Calculated properties

At the r²SCAN+rVV10 with HSE06 band edges level, a zinc-site vacancy (VZn) in CsTmZnTe3 [Cmcm, no. 63] (remark: further charges may be stable) shows an emission width at 300 K (electron capture at charge -1) of 0.37 eV. At the r2SCAN level, an iron-for-copper substitution (FeCu) in orthorhombic La2CuO4 (1 in 4) shows a substitution energy of -1.47 eV. According to r2SCAN, LaBiO4 [P2_1/c, no. 14] has a nearest neighbours (Bi–O) of 2.07 Å and a nearest neighbours (La–O) of 2.39 Å. According to r2SCAN, ThNi2B2C [I4/mmm, no. 139] has a states at the Fermi level of 0.54 per eV per atom. According to r2SCAN, ScZrGa4 [Immm, no. 71] has a volume of 17.4 Å³/atom. According to HSE06, a bismuth-for-selenium substitution (BiSe) in Pb2SeTe [Pmm2, no. 25] (1 in 8) (remark: doubtful: it includes the strain energy of another functional's geometry) has a substitution energy of 2.02 eV. According to r²SCAN+rVV10, BaSbCl [P21/m] has a nearest neighbours (Sb–Sb) of 2.91 Å and a nearest neighbours (Ba–Cl) of 3.20 Å. According to r²SCAN+rVV10, C10H12CoN6O6 [C2/c, no. 15] has an electrons per atom (filled shells, N 2p) of 3.5, a band centre from the valence band top (filled shells, N 2p) of -5.45 eV, an electrons per atom (filled shells, H 1s) of 0.5 and a band centre from the valence band top (filled shells, H 1s) of -7.68 eV. According to PET-OMAD-S (machine-learned potential), CsAu [Fm-3m] (remark: without LO-TO splitting) has a highest zone-center phonon frequency of 56 cm-1. According to r2SCAN, Sr2FeCrAsO3 [P4/nmm, no. 129] has an electron mass (in the ab plane) of 1.3 m_e and an electron mass (along c) of 14 m_e. At the r²SCAN+U level, Ba4ZnPu3O12 [P-1, no. 2] shows a mean Bader basin volume (Ba) of 23.6 Å³, a mean Bader basin volume (Zn) of 10.0 Å³, a mean Bader basin volume (Pu) of 14.6 Å³ and a mean Bader basin volume (O) of 14.3 Å³. At the r2SCAN level, Cu2O3 [Fdd2] (at 600 K) shows a lattice thermal conductivity within one 100 nm grain (a) of 11 W/(m K), a lattice thermal conductivity within one 100 nm grain (b) of 8.0 W/(m K) and a lattice thermal conductivity within one 100 nm grain (c) of 4.8 W/(m K). At the r2SCAN level, Ba2Al3Si [Pmm2, no. 25] shows a density of 3.57 g/cm³, an energy above competing phases of 16 meV/atom, a cohesive energy of 3.62 eV/atom and a states at Fermi level of 0.52 per eV per atom. At the rVV10 level, W2SeS2Te [Cm] (-0.5% uniaxial strain along [001]) shows a lowest optical phonon at the zone centre (negative if imaginary) of 19.62 cm⁻¹. According to r2SCAN, CdAl4As4S [R3m] has a percent change of axes for 1 percent of volume (a) of 0.34 and a percent change of axes for 1 percent of volume (c) of 0.31. According to r²SCAN+rVV10, AgBi(IO3)4 [Cc, no. 9] has a theoretical least direct gap with spin-orbit coupling of 2.22 eV. At the r2SCAN level, Rb2YNpO6 [Fm-3m, no. 225] shows an energy above hull of 21 meV/atom, a cohesive energy of 5.55 eV/atom, a density of 6.20 g/cm³ and a formation energy with spin-orbit coupling of -2.892 eV/atom. At the r2SCAN level, Ca2ZnZrS5 [Cmc21] shows a largest longitudinal e of 0.48 C/m², a largest longitudinal d of 8.4 pC/N, a largest shear d of 5.7 pC/N, a size of hydrostatic d of 11.2 pC/N, a largest longitudinal g of 45.6 mV m/N and a largest thickness coupling k2 of 2.7 %. At the r²SCAN+rVV10 level, Ta2SiTe4 [P2_1/c, no. 14] shows a volume of 25.7 Å³/atom. According to r²SCAN+rVV10, C13H10CuN2O6 [P-1, no. 2] has a volume of 9.1 Å³/atom. At the r2SCAN level, AgMnSeF2 [P4/mmm, no. 123] shows a log moment slope with log volume of 0.39 and a hydrostatic bulk modulus of 58.8 GPa. At the r2SCAN level, HfTiP [P-62m, no. 189] (+1% uniaxial strain along [11-20]) shows a lattice constant a of 6.775 Å, a lattice constant c of 3.608 Å, a density of 8.883 g/cm³, a mean distance to the nearest neighbour of 2.585 Å, a shortest distance from Hf to its first shell of neighbours of 2.730 Å and a longest distance from Hf to its first shell of neighbours of 3.037 Å. At the r2SCAN level, La2RhPd3Si4 [P-4m2, no. 115] shows a wavelength (dip in reflectance) of 530 nm and a reflectance (dip in reflectance) of 44 %. At the r²SCAN+rVV10 shifted to the HSE06 gap level, K2MoO2S2 [C2/c, no. 15] shows a refractive index at long wavelengths of 2.10, an electronic permittivity of 4.39, a refractive index at 589 nm of 2.23, a birefringence at long wavelengths of 0.342, a birefringence at 589 nm of 0.516 and a Abbe number of 8.8.